Calculated properties

r2SCAN gives Fe2Ni8Rh (#12) an E_form of -0.07 eV atom⁻¹.